Calculated properties

Q: What does r²SCAN with HSE06's edges give for ZrSi2O6 in C2/c, #15 (partner: Ru(0001), face: (1 1 -1))?
A: The n-type Schottky barrier height with Ru(0001) (r2SCAN with HSE06 band edges) is 2.13 eV and the ΦBp at the Ru(0001) contact (r2SCAN, HSE06 band edges) is 4.65 eV.